Formula; Symmetry; Method; Remark; Result
La3BiO3; C2/m; r2SCAN+SOC; The undoped crystal's own electrons and holes change the coefficient by 10 μV/K or more up to 10¹⁸ per cm³ at 600 K and up to 10¹⁹ at 900 K, and the second set's often at heavier doping and lower temperature too. Those values hang on the gap, and on giving electrons and holes the same relaxation time. r2SCAN usually makes a gap too narrow. HSE06 gives these bands a gap of 0.89 eV; "undoped electrical conductivity over relaxation time at 600 K 0.022 ×10¹⁸ per Ω m s; undoped electrical conductivity over relaxation time at 900 K 0.37 ×10¹⁸ per Ω m s"
Ba2Ag2SbP; P-6m2; HSE06+SOC; -; "undoped electrical conductivity over relaxation time along the a axis at room temperature 0.0018 ×10¹⁸ per Ω m s; undoped electrical conductivity over relaxation time along the a axis at 600 K 0.20 ×10¹⁸ per Ω m s; undoped electrical conductivity over relaxation time along the a axis at 900 K 1.3 ×10¹⁸ per Ω m s; intrinsic c-axis conductivity per unit relaxation time (σ_c/τ) at room temperature 0.00027 ×10¹⁸ per Ω m s; intrinsic c-axis conductivity per unit relaxation time (σ_c/τ) at T = 600 K 0.028 ×10¹⁸ per Ω m s; intrinsic c-axis conductivity per unit relaxation time (σ_c/τ) at T = 900 K 0.15 ×10¹⁸ per Ω m s"
SrCuNb2O6F; I-4m2; r2SCAN+SOC; "The undoped crystal's own electrons and holes change the coefficient by 10 μV/K or more up to 10²⁰ per cm³ at 300 K, up to 10²¹ at 600 K and up to 10²¹ at 900 K, and the second set's often at heavier doping and lower temperature too. Those values, of which some even have their sign reversed, hang on the gap, and on giving electrons and holes the same relaxation time. r2SCAN usually makes a gap too narrow. HSE06 gives these bands a gap of 1.28 eV; The holes are so heavy that they may hop rather than move in bands, which the calculation assumes"; "undoped electrical conductivity over relaxation time along the a axis at room temperature 0.54 ×10¹⁸ per Ω m s; undoped electrical conductivity over relaxation time along the a axis at 600 K 5.8 ×10¹⁸ per Ω m s; undoped electrical conductivity over relaxation time along the a axis at 900 K 14 ×10¹⁸ per Ω m s; intrinsic c-axis conductivity per unit relaxation time (σ_c/τ) at room temperature 0.0056 ×10¹⁸ per Ω m s; intrinsic c-axis conductivity per unit relaxation time (σ_c/τ) at T = 600 K 0.024 ×10¹⁸ per Ω m s; intrinsic c-axis conductivity per unit relaxation time (σ_c/τ) at T = 900 K 0.033 ×10¹⁸ per Ω m s"
SrCu4As2; R-3m; r2SCAN+SOC; The undoped crystal's own electrons and holes change the coefficient by 10 μV/K or more up to 10²¹ per cm³ at 300 K, up to 10²¹ at 600 K and up to 10²¹ at 900 K, and the second set's often at heavier doping and lower temperature too. Those values, of which some even have their sign reversed, hang on the overlap, and on giving electrons and holes the same relaxation time. r2SCAN can close a real gap. HSE06 gives these bands no gap; "undoped electrical conductivity over relaxation time at room temperature 170 ×10¹⁸ per Ω m s; undoped electrical conductivity over relaxation time at 600 K 170 ×10¹⁸ per Ω m s; undoped electrical conductivity over relaxation time at 900 K 170 ×10¹⁸ per Ω m s"
Zn2OS; I-42d; r2SCAN+SOC; -; undoped electrical conductivity over relaxation time at 900 K 0.00017 ×10¹⁸ per Ω m s
YbMg2Sb2; P-3m1; HSE06+SOC; -; "undoped electrical conductivity over relaxation time at 600 K 0.0088 ×10¹⁸ per Ω m s; undoped electrical conductivity over relaxation time at 900 K 0.17 ×10¹⁸ per Ω m s"
ScCuGe; P-62m; r2SCAN+SOC; The undoped crystal's own electrons and holes change the coefficient by 10 μV/K or more up to 10²¹ per cm³ at 300 K, up to 10²¹ at 600 K and up to 10²¹ at 900 K, and the second set's often at heavier doping and lower temperature too. Those values, of which some even have their sign reversed, hang on the overlap, and on giving electrons and holes the same relaxation time. r2SCAN can close a real gap. HSE06 gives these bands no gap; "undoped electrical conductivity over relaxation time at room temperature 69 ×10¹⁸ per Ω m s; undoped electrical conductivity over relaxation time at 600 K 69 ×10¹⁸ per Ω m s; undoped electrical conductivity over relaxation time at 900 K 71 ×10¹⁸ per Ω m s"
TaS5; P21/m; HSE06+SOC; -; "undoped electrical conductivity over relaxation time at room temperature 160 ×10¹⁸ per Ω m s; undoped electrical conductivity over relaxation time at 600 K 160 ×10¹⁸ per Ω m s; undoped electrical conductivity over relaxation time at 900 K 160 ×10¹⁸ per Ω m s"
Ba5Cd2Sb4O2; C2/m; r2SCAN+SOC; The undoped crystal's own electrons and holes change the coefficient by 10 μV/K or more up to 10¹⁸ per cm³ at 300 K, up to 10²⁰ at 600 K and up to 10²⁰ at 900 K, and the second set's often at heavier doping and lower temperature too. Those values, of which some even have their sign reversed, hang on the gap, and on giving electrons and holes the same relaxation time. r2SCAN usually makes a gap too narrow. HSE06 gives these bands a gap of 0.37 eV; "intrinsic conductivity normalised by the scattering time τ along the axis of highest σ at room temperature 0.33 ×10¹⁸ per Ω m s; intrinsic conductivity normalised by the scattering time τ along the axis of highest σ at 600 K 3.4 ×10¹⁸ per Ω m s; intrinsic conductivity normalised by the scattering time τ along the axis of highest σ at 900 K 9.1 ×10¹⁸ per Ω m s; σ/τ (no doping, second principal direction, T = 300 K) 0.040 ×10¹⁸ per Ω m s; σ/τ (no doping, second principal direction, T = 600 K) 0.41 ×10¹⁸ per Ω m s; σ/τ (no doping, second principal direction, T = 900 K) 1.2 ×10¹⁸ per Ω m s"
InAl3Te4; P63mc; HSE06+SOC; -; "undoped electrical conductivity over relaxation time along the a axis at 600 K 3e-05 ×10¹⁸ per Ω m s; undoped electrical conductivity over relaxation time along the a axis at 900 K 0.0035 ×10¹⁸ per Ω m s"
Ag2CdSnTe3S; Cm; HSE06+SOC; -; "undoped electrical conductivity over relaxation time at room temperature 1.4e-05 ×10¹⁸ per Ω m s; undoped electrical conductivity over relaxation time at 600 K 0.010 ×10¹⁸ per Ω m s; undoped electrical conductivity over relaxation time at 900 K 0.13 ×10¹⁸ per Ω m s"
ZnIn2SnAs4; I-42m; HSE06+SOC; -; "undoped electrical conductivity over relaxation time along the a axis at room temperature 6.1e-05 ×10¹⁸ per Ω m s; undoped electrical conductivity over relaxation time along the a axis at 600 K 0.022 ×10¹⁸ per Ω m s; undoped electrical conductivity over relaxation time along the a axis at 900 K 0.20 ×10¹⁸ per Ω m s; intrinsic c-axis conductivity per unit relaxation time (σ_c/τ) at room temperature 5.5e-05 ×10¹⁸ per Ω m s; intrinsic c-axis conductivity per unit relaxation time (σ_c/τ) at T = 600 K 0.021 ×10¹⁸ per Ω m s; intrinsic c-axis conductivity per unit relaxation time (σ_c/τ) at T = 900 K 0.18 ×10¹⁸ per Ω m s"
TlTbSe2; R-3m; HSE; -; undoped electrical conductivity over relaxation time at 900 K 0.00025 ×10¹⁸ per Ω m s
Cd2ZnSe2S; Cmc21; r2SCAN+SOC; -; undoped electrical conductivity over relaxation time at 900 K 0.00057 ×10¹⁸ per Ω m s
La2ZrS5; Pnma; r2SCAN+SOC; -; undoped electrical conductivity over relaxation time at 900 K 0.00067 ×10¹⁸ per Ω m s
LiAg3O2; Ibam; HSE06+SOC; -; "undoped electrical conductivity over relaxation time along the a axis at 900 K 5.9e-05 ×10¹⁸ per Ω m s; intrinsic electrical conductivity in the b direction divided by the relaxation time at 900 K 5.3e-05 ×10¹⁸ per Ω m s; intrinsic c-axis conductivity per unit relaxation time (σ_c/τ) at T = 900 K 8.6e-05 ×10¹⁸ per Ω m s"